DFT results

At the r²SCAN+rVV10 with HSE06 band edges level, S replacing As (SAs) in Ba3Si2As4 (space group C2/c) (site 8f at 0.24 0.43 0.25, in the growth that favours it most) shows a formation energy with Fermi level at valence band top (charge +1) of -0.12 eV, a formation energy with Fermi level at valence band top (charge 0) of 1.19 eV and a formation energy with Fermi level at valence band top (charge -1) of 2.97 eV.
According to r²SCAN with HSE06 band edges, an Ag vacancy (VAg) in Ag2BeSiSe4 (space group I-4) (site 2c at 0 0.5 0.25, in the growth that favours it most) has a formation energy with Fermi level at valence band top (charge 0) of 0.91 eV and a formation energy with Fermi level at valence band top (charge -1) of 1.00 eV.
At the r²SCAN with HSE06 band edges level, interstitial Al (Al_i) in wurtzite aluminum nitride (in the growth that favours it most) shows a formation energy with Fermi level at valence band top (charge +3) of -2.42 eV, a formation energy with Fermi level at valence band top (charge +2) of 1.32 eV, a formation energy with Fermi level at valence band top (charge +1) of 5.06 eV, a formation energy with Fermi level at valence band top (charge 0) of 10.12 eV, a formation energy with Fermi level at valence band top (charge -2) of 21.14 eV and a formation energy with Fermi level at valence band top (charge -3) of 27.31 eV.
At the r²SCAN+rVV10 with HSE06 band edges level, a Sn-on-S antisite (SnS) in 2H-tin(IV) sulfide (space group P-3m1) (in the growth that favours it most) (remark: further charges may be stable) shows a formation energy with Fermi level at valence band top (charge +4) of -3.22 eV, a formation energy with Fermi level at valence band top (charge +3) of -1.90 eV, a formation energy with Fermi level at valence band top (charge +2) of -0.71 eV, a formation energy with Fermi level at valence band top (charge +1) of 0.96 eV, a formation energy with Fermi level at valence band top (charge 0) of 2.54 eV and a formation energy with Fermi level at valence band top (charge -1) of 4.56 eV.
According to r²SCAN with HSE06 band edges, Mn on Zn's site in BeZnSi2As4 (space group I-4) (in the growth that favours it most) (remark: further charges may be stable) has a formation energy with Fermi level at valence band top (charge -1) of 2.16 eV and a formation energy with Fermi level at valence band top (charge -2) of 4.46 eV.
According to r²SCAN+rVV10 with HSE06 band edges, an interstitial H atom (H_i) in RbNaS (space group P4/nmm) (in the growth that favours it most) has a formation energy with Fermi level at valence band top (charge +1) of -0.20 eV, a formation energy with Fermi level at valence band top (charge 0) of 1.80 eV and a formation energy with Fermi level at valence band top (charge -1) of 4.50 eV.
At the r²SCAN with HSE06 band edges level, Ge replacing Si (GeSi) in beta-molybdenum disilicide (space group P6_222) (in the growth that favours it most) shows a formation energy with Fermi level at valence band top (charge 0) of 0.39 eV and a formation energy with Fermi level at valence band top (charge -2) of 2.33 eV.
At the r²SCAN with HSE06 band edges level, Ti replacing Ta (TiTa) in Sr2InTaO6 (space group I4/m) (in the growth that favours it most) (remark: further charges may be stable; The perfect crystal gains by a distortion that a defect or a carrier set off in another calculation, so it is probably unstable at 0 K, and these numbers are for the undistorted form) shows a formation energy with Fermi level at valence band top (charge +1) of 0.49 eV, a formation energy with Fermi level at valence band top (charge 0) of 1.47 eV, a formation energy with Fermi level at valence band top (charge -1) of 2.66 eV and a formation energy with Fermi level at valence band top (charge -2) of 8.07 eV.
According to r²SCAN with HSE06 band edges, interstitial O (O_i) in Lu2WO6 (space group P2_12_12_1) (in the growth that favours it most) has a formation energy with Fermi level at valence band top (charge +2) of -0.49 eV, a formation energy with Fermi level at valence band top (charge +1) of 0.75 eV, a formation energy with Fermi level at valence band top (charge 0) of 2.29 eV, a formation energy with Fermi level at valence band top (charge -1) of 5.12 eV and a formation energy with Fermi level at valence band top (charge -2) of 7.58 eV.
According to r²SCAN+rVV10 with HSE06 band edges, O replacing P (OP) in Ba2CaAl2P4 (space group C2/m) (site 4i at 0.47 0 0.25, in the growth that favours it most) has a formation energy with Fermi level at valence band top (charge +1) of 0.11 eV and a formation energy with Fermi level at valence band top (charge 0) of 1.10 eV.
According to r²SCAN with HSE06 band edges, a La vacancy (VLa) in LaZnPO (space group P4/nmm) (in the growth that favours it most) has a formation energy with Fermi level at valence band top (charge 0) of 6.13 eV, a formation energy with Fermi level at valence band top (charge -1) of 6.15 eV, a formation energy with Fermi level at valence band top (charge -2) of 6.22 eV and a formation energy with Fermi level at valence band top (charge -3) of 6.38 eV.
At the r²SCAN with HSE06 band edges level, substitutional dysprosium on the copper site in CuMgAs (space group P4/nmm) (optimal growth conditions for forming the defect) (remark: further charges may be stable) shows a formation energy with Fermi level at valence band top (charge +2) of 3.91 eV, a formation energy with Fermi level at valence band top (charge +1) of 4.10 eV and a formation energy with Fermi level at valence band top (charge 0) of 4.32 eV.
According to r²SCAN with HSE06 band edges, a B vacancy (VB) in YMoB4 (space group Pbam) (site 4h at 0.21 0.81 0.5, in the growth that favours it most) has a formation energy with Fermi level at valence band top (charge +1) of 1.89 eV and a formation energy with Fermi level at valence band top (charge 0) of 2.17 eV.
According to r²SCAN with HSE06 band edges, O on P's site in chalcopyrite MgSiP2 (space group I-42d) (in the growth that favours it most) has a formation energy with Fermi level at valence band top (charge +1) of 1.23 eV, a formation energy with Fermi level at valence band top (charge 0) of 2.20 eV and a formation energy with Fermi level at valence band top (charge -1) of 3.87 eV.
At the r²SCAN with HSE06 band edges level, an interstitial H atom (H_i) in YScO2Se (space group P2_1/m) (in the growth that favours it most) shows a formation energy with Fermi level at valence band top (charge +1) of 0.19 eV, a formation energy with Fermi level at valence band top (charge 0) of 2.60 eV and a formation energy with Fermi level at valence band top (charge -1) of 3.53 eV.
According to r²SCAN with HSE06 band edges, an As-on-Al antisite (AsAl) in GaAl2As3 (space group Cc) (site 4a at 0.5 0.08 0.5, in the growth that favours it most) has a formation energy with Fermi level at valence band top (charge +2) of 0.04 eV, a formation energy with Fermi level at valence band top (charge +1) of 0.64 eV, a formation energy with Fermi level at valence band top (charge 0) of 1.69 eV, a formation energy with Fermi level at valence band top (charge -1) of 3.70 eV, a formation energy with Fermi level at valence band top (charge -2) of 5.87 eV and a formation energy with Fermi level at valence band top (charge -3) of 8.42 eV.